Computed values

Within DFT (r2SCAN), a (101̄1) slab of Ti₂AlC MAX phase (terminated by half a layer of C over Al) is found to have an electron work function of 4.29 eV.